DFT results

With PBE+D3, we obtain for AlSb (aluminum antimonide) a unit-cell volume (8 atoms) of 236.7 Å³ and a volume per atom of 29.59 Å³. Calculations on Th2Pd3Ge4 (thorium palladium germanide) (space group Cmcm, orthorhombic) with r²SCAN yield a unit cell volume of 705.6 Å³ and a number of formula units Z of 4. Calculations on La2O2Te (space group I4/mmm) with r²SCAN+rVV10 yield a volume of the conventional unit cell (10 atoms) of 221.2 Å³. Calculations on intermetallic PdAu5Ni4 (space group Cmmm, orthorhombic) with PET-OMat-S (machine-learned potential) yield a unit cell volume (Z = 2) of 295.7 Å³.